Computed values

r2SCAN+rVV10 predicts that HgNpCl3 (space group P-1) has a CBM effective mass of 25.00 m0.
GAM predicts that tetragonal Pb₂Cd₂SnS₅ (lead cadmium tin sulfide) (space group I4mm) has a CBM effective mass of 0.40 m0.
r²SCAN gives Cs2KInH6 (space group Fm-3m) a CBM effective mass of 0.38 m0.
r2SCAN+rVV10 gives rhombohedral UHBrCl (space group R3m) a CBM effective mass of 16.00 m0.
N12 predicts that rhombohedral Hf₃Se₅Te (space group R3) (remark: doubtful: the gap is so narrow that the bands may be inverted) has a CBM effective mass of 0.43 m0.
rev-vdW-DF2 predicts that rhombohedral Ge₄OF₆ (space group R3) has a CBM effective mass of 2.04 m0.
Measurements on In2O3 (cubic, Ia-3) find an electron mass of 0.3 m_e. GGA-PBEsol gives monoclinic indium oxide (In₂O₃) (space group C2/m) a CBM effective mass of 0.12 m0.
DFT-LDA gives orthorhombic ordered GeS₀.₂₅Se₀.₇₅ (space group Cmc2₁) a CBM effective mass of 0.23 m0.
GGA-PBEsol gives cubic Cs₂SrMgBr₆ (cesium strontium magnesium bromide) (space group Fm3̄m) a CBM effective mass of 0.29 m0.
r2SCAN+U gives trigonal RbU(PO₄)₂ (space group P3̄m1) a CBM effective mass of 4.10 m0.
r2SCAN+rVV10 predicts that monoclinic K₃NdSm₂S₆ (potassium neodymium samarium sulfide) (space group C2/m) has a CBM effective mass of 0.56 m0.
r²SCAN gives monoclinic magnesium metagermanate (MgGeO₃) (space group P2₁/m) (+3% uniaxial strain along [010]) a CBM effective mass of 0.39 m0.
optPBE-vdW gives RbPbIBr2 (space group Cmc21) a CBM effective mass of 0.49 m0.
r2SCAN+rVV10 predicts that monoclinic KCrSnSe₄ (potassium chromium tin selenide) (space group Pm) has a CBM effective mass of 0.57 m0.
r2SCAN+rVV10 gives orthorhombic ordered RbI₀.₈Cl₀.₂ (space group Immm) a CBM effective mass of 0.37 m0.
mTASK predicts that monoclinic AgAl₂S₃I (space group Cm) has a CBM effective mass of 0.34 m0.